{"compound": "radium indium oxide (Ra3In2O6)", "space_group": "I4/mmm", "method": "r²SCAN", "field gradient Vzz (In) [×10²¹ V/m²]": 3.30, "field gradient's asymmetry (In)": 0.00, "quadrupole coupling size (In) [MHz]": 61.6, "highest NQR line (In) [MHz]": 10.3}
{"compound": "rubidium yttrium tantalum oxide (RbY4TaO9)", "space_group": "P2_1/m", "method": "r2SCAN+rVV10, with faces that a learned potential relaxed and DFT didn't", "formation energy of a 5 nm particle, from slabs that a learned potential relaxed and DFT didn't [eV per atom]": -3.434}
{"compound": "olivine-type calcium thiosilicate", "system": "point defect Si_S, Wyckoff 8d, x = 0.17, y = 0.54, z = 0.27", "method": "r2SCAN with HSE06 band edges", "remark": "further charges may be stable", "zero phonon line (electron capture at charge +1) [eV]": 2.43, "relaxation energy (electron capture at charge +1) [eV]": 2.06, "mean phonon energy (electron capture at charge +1) [meV]": 18, "lower bound on the Huang Rhys factor (electron capture at charge +1)": 114.8, "classical barrier to nonradiative capture (electron capture at charge +1) [eV]": 0.02}
{"compound": "Li3TaNb2Co3Al3", "space_group": "P1", "method": "SevenNet-0 (machine-learned potential)", "volume [Å³ per atom]": 13.6}
{"compound": "indium(II) oxide (InO)", "space_group": "I4/mmm", "method": "r²SCAN", "lattice constant a [Å]": 3.923, "lattice constant c [Å]": 9.514, "density [g/cm³]": 5.934, "mean distance to the nearest neighbour [Å]": 2.199, "mean distance from In to its 4 nearest neighbours [Å]": 2.199}
{"compound": "ordered Ti0.25Hf0.25Zr0.5", "space_group": "Cmmm", "method": "PBEsol", "volume [Å³ per atom]": 20.7}
{"compound": "sodium indium bismuth iodide (Na2InBiI6)", "space_group": "R3", "system": "(0001) biaxial strain, ε = +1%", "method": "HSE06", "lattice constant a [Å]": 8.199, "lattice constant c [Å]": 22.21, "density [g/cm³]": 4.358, "mean distance to the nearest neighbour [Å]": 3.158, "shortest distance from In to its first shell of neighbours [Å]": 3.430, "longest distance from In to its first shell of neighbours [Å]": 3.499}
{"compound": "Fm-3m LiF(100) on Fm-3m LiI(100)", "method": "r2SCAN+rVV10", "work of separation [J/m²]": 0.214, "shortest distance across [Å]": 1.94, "interface dipole [eV]": -1.42}
{"compound": "NaAg2SbBr8", "space_group": "P2/m", "method": "r2SCAN+rVV10", "plasma frequency [eV]": 1.40, "rms Fermi velocity [×10⁵ m/s]": 2.10, "resistivity times mean free path [×10⁻¹⁶ Ω m²]": 58.4, "lowest plasma frequency [eV]": 1.19, "highest plasma frequency [eV]": 1.70, "resistivity times mean free path along best axis [×10⁻¹⁶ Ω m²]": 44.5}
{"compound": "Zr2CO", "space_group": "R-3m", "method": "PBEsol", "elastic constant C13 [GPa]": 143.2, "elastic constant C33 [GPa]": 324.9, "elastic constant C44 [GPa]": 134.6, "Drude plasma energy (mean over directions) [eV]": 6.011, "Drude plasma energy (in the basal plane) [eV]": 6.811, "Drude plasma energy (along c) [eV]": 3.954}
{"compound": "K2SiSe4", "space_group": "C2/m", "method": "HSE06", "theoretical least direct gap [eV]": 2.61, "theoretical band gap with spin-orbit coupling [eV]": 2.45}
{"compound": "nickel gallium phosphide (Ni8GaP2)", "space_group": "P-1", "method": "r²SCAN", "interband ε2 (3 eV)": 11, "interband ε2 (5 eV)": 7.7}
{"compound": "Na2Lu2B2TeO10", "space_group": "P2_1/c", "method": "an optimally tuned hybrid (PBE-based, with a spin-orbit correction)", "theoretical excess of the least direct gap over the band gap, by the optimally tuned hybrid [eV]": 0.06}
{"compound": "Zn3SeTe2", "space_group": "C222", "method": "PBEsol", "elastic Debye temperature [K]": 255.6}
{"compound": "intermetallic Ag6GaAl5", "space_group": "C2/m", "method": "r²SCAN", "electrons per atom (filled shells, Ag 4d)": 9.8, "band centre from the Fermi level (filled shells, Ag 4d) [eV]": -5.68, "electrons per atom (filled shells, Ga 4s)": 1.3, "band centre from the Fermi level (filled shells, Ga 4s) [eV]": -6.22, "electrons per atom (filled shells, Ga 4p)": 2.4, "band centre from the Fermi level (filled shells, Ga 4p) [eV]": -3.95}
{"compound": "zinc scandium fluoride (ZnSc2F8)", "space_group": "C2/m", "method": "r²SCAN", "highest polar longitudinal frequency [cm-1]": 705}